Crystal; Symmetry; Case; Method; Remark; Result
IrRhSrAs₂; I4̄m2; -; r2SCAN; -; mean interband ε2 from 800 to 2500 nm 16
Mn2FeAl; Imm2; -; r2SCAN; -; bulk modulus 105 GPa
Al₂HgCsI₈; P3̄; -; r2SCAN+rVV10; -; magnetic moment 0.00 μB/atom
LaAmI6; P-3; 2 + 2 superlattice; HSE06; doubtful; computed band gap 0.96 eV
CuNa₅O₄; P4/nmm; -; r2SCAN + spin-orbit coupling; -; "valence spin splitting 0.00 meV; valence spin splitting coefficient α 0.00 eV Å; conduction spin splitting 0.00 meV; conduction spin splitting coefficient α 0.00 eV Å"
PdIr₃La₂Ge₄; P4̄m2; -; r2SCAN; -; bulk modulus 149 GPa
Ni₁₂Ca; I4/mmm; -; r2SCAN; metallic, and in good metals electrons carry most of the heat; "bulk over shear modulus 2.08; longitudinal sound speed 5.79 km/s; transverse sound speed 3.14 km/s; mean sound speed 3.50 km/s; Debye temperature 457 K; minimum lattice thermal conductivity 1.3 W/(m K)"
ZrCu₂O₅; P2₁/m; -; r2SCAN; -; computed band gap 0.17 eV